crystal, space group, case, method, remark, result
1T-HfS2, -, Hf monovacancy, HSE, -, (+2/0) defect level above the top of the valence band 0.30 eV; (+2/0) defect level below the bottom of the conduction band 1.56 eV; (0/-2) defect level above the top of the valence band 1.19 eV; (0/-2) defect level below the bottom of the conduction band 0.67 eV; (-2/-4) defect level above the top of the valence band 1.86 eV; (-2/-4) defect level below the bottom of the conduction band 0.00 eV
Y2MoO3(SeO3)3, P-1, Nb-on-Mo substitution, r2SCAN with HSE06 band edges, further charges may be stable, (+1/-1) defect level above the top of the valence band 1.21 eV; (+1/-1) defect level below the bottom of the conduction band 2.98 eV
Ag2Al2Te3Se, C2, Mg-on-Al substitution, r2SCAN+rVV10 with HSE06 band edges, -, (0/-1) defect level above the top of the valence band 0.06 eV; (0/-1) defect level below the bottom of the conduction band 2.00 eV
wolframite-type InNbO4, -, vanadium-on-Nb substitution, r2SCAN with HSE06 band edges, -, (0/-1) defect level above the top of the valence band 3.35 eV; (0/-1) defect level below the bottom of the conduction band 1.45 eV; (-1/-2) defect level above the top of the valence band 4.13 eV; (-1/-2) defect level below the bottom of the conduction band 0.67 eV
CrVO4-type InPO4, Cmcm, Mg-on-In substitution, DD-RSH-CAM, further charges may be stable, (0/-1) defect level above the top of the valence band 2.24 eV; (0/-1) defect level below the bottom of the conduction band 4.38 eV
Ba2TeSe2, I4/mmm, Cl-on-Se substitution, r2SCAN+rVV10 with HSE06 band edges, -, (+1/0) defect level above the top of the valence band 1.16 eV; (+1/0) defect level below the bottom of the conduction band 0.81 eV; (0/-1) defect level above the top of the valence band 1.20 eV; (0/-1) defect level below the bottom of the conduction band 0.77 eV
Ca2LaNbO6, Pc, Ti-on-Nb substitution, HSE, -, (+1/-1) defect level above the top of the valence band 1.12 eV; (+1/-1) defect level below the bottom of the conduction band 3.98 eV
GaAlSb2, I-42d, Si on Ga's site, HSE, -, (+1/0) defect level above the top of the valence band 1.38 eV; (+1/0) defect level below the bottom of the conduction band 0.04 eV; (0/-1) defect level above the top of the valence band 1.39 eV; (0/-1) defect level below the bottom of the conduction band 0.03 eV
Ag2SO3, P2_1/c, "N-on-O substitution, Wyckoff 4e, x = 0.16, y = 0.62, z = 0.13", HSE, -, (+1/0) defect level above the top of the valence band 0.07 eV; (+1/0) defect level below the bottom of the conduction band 3.44 eV; (0/-1) defect level above the top of the valence band 0.86 eV; (0/-1) defect level below the bottom of the conduction band 2.65 eV
TiSn2O4, P4_2/mbc, "F-on-O substitution, Wyck. 8h, x/a = 0.1, y/b = 0.62, z/c = 0", HSE, -, (+1/0) defect level above the top of the valence band 1.39 eV; (+1/0) defect level below the bottom of the conduction band 0.57 eV
CaAg2O4, I41/a, N on O's site, r2SCAN with HSE06 band edges, -, (+2/+1) defect level above the top of the valence band 0.96 eV; (+2/+1) defect level below the bottom of the conduction band 1.52 eV
Sr2O(CN2), R-3m, interstitial N, HSE, -, (+1/0) defect level above the top of the valence band 1.41 eV; (+1/0) defect level below the bottom of the conduction band 3.51 eV; (0/-1) defect level above the top of the valence band 2.34 eV; (0/-1) defect level below the bottom of the conduction band 2.58 eV
monoclinic ZrO2, P21/c, Si on Zr's site next to Ti on Zr's site, PBE0, some electrons of Si_Zr–Ti_Zr(-2) may be the host's own; some electrons of Si_Zr–Ti_Zr(-3) may be the host's own, (-2/-3) defect level above the top of the valence band 5.46 eV
Ca2SnO4, Pbam, "N-on-O substitution, Wyckoff position 4g (0.23, 0.05, 0)", r2SCAN with HSE06 band edges, -, (+3/+2) defect level above the top of the valence band 0.85 eV; (+3/+2) defect level below the bottom of the conduction band 3.64 eV; (0/-1) defect level above the top of the valence band 2.53 eV; (0/-1) defect level below the bottom of the conduction band 1.97 eV
CdSiAsP, I2_12_12_1, Li-on-Cd substitution, HSE, -, (+1/0) defect level above the top of the valence band 0.01 eV; (+1/0) defect level below the bottom of the conduction band 1.84 eV; (0/-1) defect level above the top of the valence band 0.03 eV; (0/-1) defect level below the bottom of the conduction band 1.82 eV
alpha-quartz SiO2, P3_221, B-on-Si substitution adjacent to Li at an interstitial site, HSE, -, (+1/0) defect level above the top of the valence band 0.68 eV; (+1/0) defect level below the bottom of the conduction band 7.10 eV
SnTe, Pnma, Nd-on-Sn substitution, HSE, 4f levels left out, (+1/0) defect level above the top of the valence band 0.47 eV; (+1/0) defect level below the bottom of the conduction band 0.00 eV
RbPt2S3, R-3m, As-on-S substitution, r2SCAN with HSE06 band edges, -, (+1/0) defect level above the top of the valence band 0.63 eV; (+1/0) defect level below the bottom of the conduction band 1.54 eV; (0/-1) defect level above the top of the valence band 1.12 eV; (0/-1) defect level below the bottom of the conduction band 1.05 eV
Mg2InPN4, Pmn2_1, antisite Mg on the In sublattice, r2SCAN with HSE06 band edges, further charges may be stable, (0/-1) defect level above the top of the valence band 0.72 eV; (0/-1) defect level below the bottom of the conduction band 2.49 eV
La2SiO5, C2/c, Al-on-Si substitution, r2SCAN with HSE06 band edges, -, (0/-1) defect level above the top of the valence band 1.30 eV; (0/-1) defect level below the bottom of the conduction band 4.99 eV
Sr2RhTaO6, I4/m, antisite Rh on the Ta sublattice, HSE, further charges may be stable, (0/-1) defect level above the top of the valence band 0.44 eV; (0/-1) defect level below the bottom of the conduction band 2.58 eV; (-1/-2) defect level above the top of the valence band 1.23 eV; (-1/-2) defect level below the bottom of the conduction band 1.79 eV
TeSe, P1, interstitial H, r2SCAN+rVV10 with HSE06 band edges, -, (+1/-1) defect level above the top of the valence band 0.74 eV; (+1/-1) defect level below the bottom of the conduction band 0.27 eV
YWN3, P21/m, W vacancy, r2SCAN with HSE06 band edges, -, (+4/+2) defect level above the top of the valence band 0.19 eV; (+4/+2) defect level below the bottom of the conduction band 2.20 eV; (+2/+1) defect level above the top of the valence band 1.65 eV; (+2/+1) defect level below the bottom of the conduction band 0.73 eV; (+1/0) defect level above the top of the valence band 1.73 eV; (+1/0) defect level below the bottom of the conduction band 0.66 eV
scheelite-type YTaO4, -, Ti-on-Ta substitution, r2SCAN with HSE06 band edges, further charges may be stable, (-1/-2) defect level above the top of the valence band 5.34 eV; (-1/-2) defect level below the bottom of the conduction band 0.71 eV